{"formula": "HfFeS2", "sg": "P-31m, #162", "xc": "DFT (r2SCAN)", "remark": "not the ground state", "net magnetisation per formula unit [μB]": 2.44}
{"formula": "Co3Pd", "sg": "P4/nmm", "xc": "DFT (r2SCAN)", "magnetic moment per formula unit [μB]": 5.93}
{"formula": "AgAu2BiO", "sg": "P1", "xc": "r2SCAN+rVV10", "magnetic moment per formula unit [μB]": 0.00}
{"formula": "TlCrOsO6", "sg": "P312", "xc": "DFT (r2SCAN)", "remark": "other calculations of this phase find no net moment", "total magnetic moment per formula unit [μB]": 3.10}
{"formula": "C10H8CaCuO11", "sg": "C2/c, #15", "xc": "r2SCAN+rVV10", "total magnetic moment [μB/formula unit]": 1.00}
{"formula": "NaScFe2O4", "sg": "P4/mmm, #123", "xc": "DFT (PBE)", "remark": "another spin order may be lower", "net moment [μB/formula unit]": 5.91}
{"formula": "LiCaP", "sg": "P4/nmm", "xc": "LAK", "total magnetic moment per formula unit [μB]": 0.00}
{"formula": "WTi2O6", "sg": "P-31m", "xc": "hybrid DFT (HSE06)", "net moment per formula unit [μB]": 2.00}
{"formula": "K2BeSiS4", "sg": "C2", "xc": "DFT (r2SCAN)", "magnetic moment per formula unit [μB]": 0.00}
{"formula": "VOF", "sg": "P4_12_12, #92", "xc": "PBEsol+SOC", "net magnetic moment [μB/formula unit]": 2.00}
{"formula": "Sr3Cu2O6", "sg": "I4/mmm, #139", "xc": "DFT (r2SCAN)", "total magnetic moment [μB per formula unit]": 0.00}
{"formula": "Mg5TiAl2", "sg": "C222, #21", "xc": "DFT (LDA)", "total magnetic moment [μB per formula unit]": 0.00}
{"formula": "Rh15B16IO48", "sg": "P-1, #2", "xc": "B3LYP", "magnetic moment per formula unit [μB]": 0.00}
{"formula": "Cu2Sb-type MnAlGe", "sg": "P4/nmm, #129", "xc": "optB88-vdW", "total spin moment [μB/formula unit]": 1.74}
{"formula": "Sr2Cu2Cr2TeS5", "sg": "Pm", "xc": "WC", "remark": "another spin order may be lower", "total magnetic moment [μB per formula unit]": 6.0}
{"formula": "Al2TeS4", "sg": "I4/m, #87", "xc": "DFT (r2SCAN)", "net magnetisation per formula unit [μB]": 0.00}
{"formula": "ThAgZn", "sg": "P6_3/mmc, #194", "xc": "DFT (r2SCAN)", "net magnetic moment [μB/formula unit]": 0.00}
{"formula": "SrLu2S4", "sg": "Pnma, #62", "xc": "HSE06+D3", "magnetic moment [μB per formula unit]": 0.00}
{"formula": "Nb5Se8", "sg": "C2/m, #12", "xc": "r2SCAN+rVV10", "magnetic moment [μB per formula unit]": 0.00}
{"formula": "MnB", "sg": "I41/amd", "xc": "optB88-vdW", "total spin moment [μB per formula unit]": 1.43}
{"formula": "NaCa3SbO6", "sg": "R-3c, #167", "xc": "DFT (r2SCAN)", "total magnetic moment [μB per formula unit]": 0.00}
{"formula": "BaPtOsO6", "sg": "P312, #149", "xc": "DFT (r2SCAN)", "magnetic moment [μB/formula unit]": 2.00}
{"formula": "AuInSe2", "sg": "C2/m, #12", "xc": "r2SCAN+rVV10", "magnetic moment [μB/formula unit]": 0.00}
{"formula": "Ru2As", "sg": "Pnma, #62", "xc": "r2SCAN+rVV10", "magnetic moment [μB per formula unit]": 0.00}